Computed values

Within GGA-PBEsol, AgCuAl (P3m1) is found to have a cell volume V (3 atoms) of 43.64 Å³.